Calculated properties

DFT-PBEsol gives CaAs2 (space group P21/m) a unit cell volume of 132.5 Å³, a number of atoms in the cell of 6 and a volume per atom of 22.09 Å³.